Calculations on TaAuZn₂ (P4mm) with r2SCAN yield a convex hull distance ΔE_hull of 86 meV/atom, a cohesive energy of the solid of 3.69 eV per atom, a density of states at the Fermi level of 0.27 per eV per atom, a γ_band of 2.56 mJ/(mol K²), a density of 13.54 g cm⁻³ and a formation energy with SOC of -0.115 eV per atom.